Calculated properties

Na in an interstitial position in O₀.₆Sr₀.₂Ti₀.₂ glass (mean over sites) was studied in HSE06 (remark: this method failed its lab check; a learned potential made the glass; the carrier often lies away from the defect), where its trap level E_t − E_v (+/0) equals 3.88 eV and its donor ionization energy (+/0) equals 0.93 eV. Within HSE06, SbSe₂ (C2/m) is found to have a formation energy per atom of -0.22 eV/atom. Within r2SCAN, Co₂Y₂Ge₃ (Cmcm) is found to have a zz component of the Co electric-field-gradient tensor in its principal axis system of -5.11 ×10²¹ V/m², an asymmetry parameter η of the Co EFG tensor of 0.94, a magnitude of the Co quadrupole coupling constant of 51.9 MHz and a highest ν_NQR(Co) of 10.1 MHz. Within r2SCAN, Pt₂Ni₃Ti₃ (Pmmm) is found to have an elastic constant C44 of 91.7 GPa, an elastic constant C55 of 111 GPa and an elastic constant C66 of 108 GPa.